[r²SCAN+U] Ce1 Cl8 In1 K2 in P2/m, no. 10: ΔHf = -2.07 eV per atom